stannite Ag2ZnSnS4; r2SCAN+rVV10; cell volume 361.0 Å³; number of formula units Z 2; volume per atom 22.56 Å³